| formula | symmetry | system | functional | result |
|---|---|---|---|---|
| La2Rh4NiPtB2 | I4/mmm | - | PBEsol | lowest zone-centre optic mode frequency (negative when imaginary) 45.15 cm-1 |
| MoPt2 | Immm | -3% uniaxial strain along [010], other dimensions held | HSE06 | lowest zone-centre optic mode frequency (negative when imaginary) 124.1 cm-1 |
| rhombohedral PdNi2Ge4 | R-3m, no. 166 | +4.5% biaxial strain in the (0001) plane | HSE06 | lowest zone-centre optic mode frequency (negative when imaginary) 53.02 cm-1 |
| cubic K2CaZnF6 | Fm-3m, no. 225 | - | r2SCAN | lowest zone-centre optic mode frequency (negative when imaginary) -67.46 cm-1; mean clamped-ion dielectric constant 2.106; zero-frequency electronic refractive index (directional average) 1.451; double refraction (ne − no) 0.000 |